Calculated properties

1. AuLaOS (Cmme), temperature: 300 K: r2SCAN median group velocity of heat-carrying phonons along the direction of highest thermal conductivity 1.5 km s⁻¹, median lifetime of phonons carrying heat along the best-conducting direction 8.9 ps
2. AlBiGa2Se6 (C2/c), temperature: 300 K: r2SCAN+rVV10 median group velocity of heat-carrying phonons along the direction of highest thermal conductivity 0.89 km s⁻¹, median lifetime of phonons carrying heat along the best-conducting direction 9.2 ps